Computed values

Ba4WN4Cl2 (space group P21/m, No. 11) by r²SCAN + spin-orbit coupling => valence spin splitting 0.00 meV, valence spin splitting coefficient α 0.00 eV Å, conduction spin splitting 0.00 meV, conduction spin splitting coefficient α 0.00 eV Å
BaSb2 (space group P21/m, No. 11) by r²SCAN + spin-orbit coupling (remark: The undoped crystal's own electrons and holes change the coefficient by 10 μV/K or more up to 10²⁰ per cm³ at 300 K, up to 10²⁰ at 600 K and up to 10²⁰ at 900 K, and the second set's often at heavier doping and lower temperature too. Those values, of which some even have their sign reversed, hang on the overlap, and on giving electrons and holes the same relaxation time. r2SCAN can close a real gap. HSE06 gives these bands no gap) => undoped conductivity over relaxation time (best conducting, 300 K) 15 ×10¹⁸ per Ω m s, undoped conductivity over relaxation time (best conducting, 600 K) 23 ×10¹⁸ per Ω m s, undoped conductivity over relaxation time (best conducting, 900 K) 34 ×10¹⁸ per Ω m s, undoped conductivity over relaxation time (second, 300 K) 10 ×10¹⁸ per Ω m s, undoped conductivity over relaxation time (second, 600 K) 14 ×10¹⁸ per Ω m s, undoped conductivity over relaxation time (second, 900 K) 17 ×10¹⁸ per Ω m s
TlSe-type InGaSe2 (space group I4/mcm, No. 140) by r²SCAN+rVV10 => resistivity times mean free path along worst axis 144 ×10⁻¹⁶ Ω m²
Sr2ScSbO6 (space group P21/c) by HSE06 => calculated least direct gap 5.80 eV, density 5.61 g/cm³, energy above competing phases -83 meV/atom; vs measured: Sr2ScSbO6 (tetragonal): density = 5.49 g/cm³
ilmenite-type CdGeO3 by r2SCAN => net moment 0.00 μB/atom
AcGaO3 (space group R-3c, No. 167) by r2SCAN => density 9.30 g/cm³, energy above competing phases -46 meV/atom, cohesive energy 5.94 eV/atom
Co5In3 (space group Im-3m) by PBEsol+DMFT => largest lasting moment of a d shell in the paramagnet 1.834 μB, largest instantaneous moment of a d shell 1.969 μB
amorphous Si87Mg13 oxynitride with 66% N by r²SCAN+rVV10 (remark: a learned potential made the glass) => density 2.87 g/cm³